LaPt2Cu3 [Cmmm] was studied in r²SCAN, where its mean atoms-in-molecules (AIM) basin volume for La equals 20.1 Å³, its mean atoms-in-molecules (AIM) basin volume for Pt equals 21.0 Å³ and its mean atoms-in-molecules (AIM) basin volume for Cu equals 12.3 Å³.
tetragonal Li2BaBe4O6 [P4/ncc, tetragonal] (temp. 300 K) was studied in r²SCAN, where its third-order anharmonic force in classically sampled thermal configurations as a percent of the harmonic force equals 14, its % of heat-carrying phonon scattering from 4ph processes equals 7 and its tunnelling contribution as a percentage of thermal conductivity equals 21.
Within r²SCAN+rVV10, Ca11SnSb9 [Iba2] is found to have a Sn 5s orbital occupancy per atom of 1.7, a Sn 5s-band center vs. EF (occupied states) of -7.83 eV, a Sn 5p orbital occupancy per atom of 2.7, a Sb 5s orbital occupancy per atom of 1.8, a Sb 5s-band center vs. EF (occupied states) of -9.51 eV and a Sb 5p orbital occupancy per atom of 4.6.
Within r²SCAN, Tb2Re3Si5 [P4/mnc] (remark: metallic, and in good metals electrons carry most of the heat) is found to have a bulk modulus divided by modulus of rigidity of 1.81, a longitudinal acoustic velocity of 5.46 km/s, a shear wave velocity of 3.08 km/s, a mean sound velocity vm of 3.43 km/s, a Debye temperature θD of 400 K and a κph,min of 0.99 W m⁻¹ K⁻¹.
P4/nmm LaOCl (001) with a P4/n SrBr2 (001) overlayer was studied in r²SCAN+rVV10, where its interface separation energy equals 0.40 J/m^2, its shortest interfacial contact distance equals 2.77 Å and its interface dipole Δ equals 0.08 eV.
Within GGA-PBEsol, YHf2NbO8 [I-4] is found to have a lowest Γ-point phonon frequency excluding acoustic modes (imaginary reported as negative) of 95.36 cm^-1, a direction-averaged optical dielectric constant of 5.191, a polarization-averaged long-wavelength refractive index of 2.278 and an optical anisotropy Δn (ne − no) of -0.068.
Within PET-OMAD-S (machine-learned potential), tetragonal Zr2MoAu [P4/mmm, tetragonal] (remark: without LO-TO splitting) is found to have a highest-frequency Γ mode without LO–TO splitting of 228 cm^-1.
Within r²SCAN+rVV10, monoclinic K2Hg3Ge2Te8 [C2, monoclinic] is found to have a mean atoms-in-molecules (AIM) basin volume for K of 22.5 Å³, a mean atoms-in-molecules (AIM) basin volume for Hg of 29.6 Å³, a mean atoms-in-molecules (AIM) basin volume for Ge of 19.6 Å³ and a mean atoms-in-molecules (AIM) basin volume for Te of 44.6 Å³.
Within r²SCAN, trigonal C5N6 [P3_221, trigonal] is found to have a ΔHf of 0.55 eV per atom.
Within r²SCAN+rVV10, monoclinic Ba6SbP2Cl3 [C2/m, monoclinic] is found to have a ΔHf of -1.96 eV per atom.
P4O2S2TeSe [Cm] was studied in rVV10, where its hole eff. mass (directional harmonic avg.) equals 0.426 m_e.
Within r²SCAN, rhombohedral Ba3Te2O9 [R-3c, rhombohedral] (remark: without LO-TO splitting) is found to have a highest-frequency Γ mode without LO–TO splitting of 736 cm^-1.
tetragonal CdZnSe2 [P-4m2, tetragonal] was studied in r²SCAN+rVV10, where its Cd 4d orbital occupancy per atom equals 10, its VBM-referenced center of mass of the occupied Cd 4d partial DOS equals -7.97 eV, its Zn 3d orbital occupancy per atom equals 10, its VBM-referenced center of mass of the occupied Zn 3d partial DOS equals -6.39 eV, its Se 4p orbital occupancy per atom equals 5.2 and its VBM-referenced center of mass of the occupied Se 4p partial DOS equals -2.30 eV.
rhombohedral Mg2Hg2S3Se [R3m, rhombohedral] ((11-20) biaxial strain, ε∥ = -3%, ε⊥ = 0) was studied in GGA-PBEsol, where its lowest Γ-point phonon frequency excluding acoustic modes (imaginary reported as negative) equals 13.38 cm^-1.
Within r²SCAN, YBiO3 [Pnma] is found to have a pressure dependence ∂νi/∂P of the highest-frequency vibration of 4.8 cm-1/GPa, a mode Grüneisen parameter γ of the highest optical phonon of 1.06, a lowest mode Grüneisen parameter γi, excluding modes below 50 cm-1 of -0.4 and a B of 122 GPa.
Within r²SCAN, monoclinic Ba2Pd2Ga3 [C2/m, monoclinic] is found to have a mean atoms-in-molecules (AIM) basin volume for Ba of 28.3 Å³, a mean atoms-in-molecules (AIM) basin volume for Pd of 23.4 Å³ and a mean atoms-in-molecules (AIM) basin volume for Ga of 21.3 Å³.